Task: estimate the HSE06 result for NiO₃Rb₃ (Cmcm).
Answer: maximum absolute local magnetic moment on Ni (atomic-sphere integration) 1.80 μ_B and maximum absolute local magnetic moment on O (atomic-sphere integration) 0.38 μ_B

Task: estimate the r²SCAN result for a (101̄1) slab of Cu₁₀MgY (R3m).
Answer: surface formation energy 1.49 J/m²

Q: What does r2SCAN+rVV10 give for BiFeLa₂Y (P4/mmm)?
A: The ω_p is 4.40 eV, the root-mean-square Fermi velocity is 5.62 ×10⁵ m/s, the ρλ is 15.0 ×10⁻¹⁶ Ω m², the smallest intraband plasma frequency is 3.72 eV, the largest principal plasma frequency is 4.71 eV and the resistivity–mean free path product along the best axis is 13.6 ×10⁻¹⁶ Ω m².

Task: estimate the r²SCAN result for a (112̄0) slab of Co₂NiSi₅Ta (P3m1) (3.8 Å thick) (remark: doubtful).
Answer: electronic density of states near the Fermi level (within about 0.2 eV) 0.432 states/eV per atom

Task: estimate the r²SCAN result for Zr2AuZn (Amm2).
Answer: C_abs/V of a small sphere in water (400–700 nm) 18 μm²/μm³ and C_abs/V of a small sphere in water (700–1350 nm) 6.1 μm²/μm³

Q: What does HSE06 give for CdCl₄NaRb (P2₁/m)?
A: The theoretical minimum direct band gap is 5.19 eV and the theoretical band-gap energy (incl. SOC) is 5.18 eV.

Q: What does r2SCAN+rVV10 give for BaIr (P6₃/mmc)?
A: The average Bader volume per Ba atom is 42.6 Å^3 and the average Bader volume per Ir atom is 26.6 Å^3.

Q: What does r²SCAN give for scheelite-type calcium selenate (for T = 300 K)?
A: The 3rd-order/2nd-order force ratio in percent for thermal displacements with classical statistics is 15, the percentage contribution of four-phonon processes to the scattering of heat-carrying phonons is 5 and the percentage contribution of tunneling to thermal conductivity is 7.

Task: estimate the r²SCAN result for Y3Au2In4 (C2/m).
Answer: elastic modulus c44 41.2 GPa, elastic modulus c55 39.2 GPa, elastic modulus c66 40.7 GPa, elastic modulus c15 -8.3 GPa, elastic modulus c25 -11.5 GPa and elastic modulus c35 -13.1 GPa

Q: What does SCAN give for AgBr₄Cu₂K (I222)?
A: The theoretical band gap is 1.97 eV.

Q: What does r2SCAN shifted to the HSE06 gap give for AlBiO₃ (Pcca)?
A: The real part of the refractive index for E ∥ a at 589 nm is 2.17, the refractive index along the b axis at 589 nm is 2.13 and the refractive index at 589 nm for light polarized along c is 2.10.

Task: estimate the r²SCAN result for ScZr₅ (Cm) (under 1 GPa).
Answer: mean atomic volume 23.3 Å³ per atom

Q: What does r2SCAN+rVV10 give for a Bi₁₂GeO₂₀(100)/trigonal SiO₂(011̄1) junction?
A: The d_min (film–substrate) is 1.62 Å.

Q: What does r²SCAN give for nabimusaite (Ca₁₂FKO₂₆S₂Si₄)?
A: The 1D u_rms(K) at 0 K is 0.069 Å, the 1D u_rms(Ca) at 0 K is 0.047 Å, the 1D u_rms(Si) at 0 K is 0.041 Å, the 1D u_rms(S) at 0 K is 0.043 Å, the 1D u_rms(O) at 0 K is 0.060 Å and the 1D u_rms(F) at 0 K is 0.054 Å.

Task: estimate the r2SCAN+rVV10 result for dicesium trisulfide (Cmc2₁).
Answer: per-atom electron population of the occupied Cs(5p) states 6.0, barycentre of the filled part of the Cs 5p band referenced to the valence band edge E_v -8.45 eV, per-atom electron population of the occupied S(3p) states 4.6 and barycentre of the filled part of the S 3p band referenced to the valence band edge E_v -2.74 eV

Task: estimate the r2SCAN+rVV10 result for K3Pb2NpTe6 (C2/m).
Answer: Np–Te nearest-neighbor distance 3.05 Å, Pb–Te nearest-neighbor distance 3.22 Å and K–Te nearest-neighbor distance 3.47 Å

Task: estimate the r²SCAN result for Mg5AgAu6 (Immm).
Answer: ω_p 7.44 eV, root-mean-square Fermi velocity 11.9 ×10⁵ m/s, ρλ 11.1 ×10⁻¹⁶ Ω m², smallest intraband plasma frequency 7.07 eV, largest principal plasma frequency 7.80 eV and resistivity–mean free path product along the best axis 10.2 ×10⁻¹⁶ Ω m²

Task: estimate the r2SCAN+rVV10 result for Sr4Te3 (R-3m).
Answer: ΔE_f -1.69 eV per atom

Task: estimate the r2SCAN shifted to the HSE06 gap result for AlH₆LiMn (P2₁/c).
Answer: theoretical blueshift of the absorption onset from the bandgap 0.03 eV, lowest photon energy with direct absorption coefficient α_dir ≥ 10 μm⁻¹ 2.76 eV, α_dir(589 nm) 0.00 per μm and ideal PCE at 0.5 μm absorber thickness (direct transitions only) 8.3 %

Task: estimate the HSE06 result for O₆RuSr₂Zn (C2/m).
Answer: clamped-ion dielectric permittivity ε(∞) 6.43, index of refraction 2.54, birefringence Δn 0.233, below-gap reflectance 0.189 and electronic polarisability 18.8 Å³ per formula unit

Q: What does r²SCAN give for Cu₆MnTa (P4/mmm)?
A: The theoretical band gap is 0.00 eV.

Q: What does r²SCAN give for IrLa₂Zn₂ (C2/m)?
A: The CIE L* is 75, the CIELAB a* is 9, the b* is 3 and the CIELAB chroma is 9.

Task: estimate the r2SCAN+U result for Fe₄O₉P₂ (P2₁/c).
Answer: T_CW -135 K

Q: What does r²SCAN give for LaMgPt2Si2 (P-3m1)?
A: The C_abs/V of a small sphere in water (400–700 nm) is 21 μm²/μm³ and the C_abs/V of a small sphere in water (700–1350 nm) is 6.7 μm²/μm³.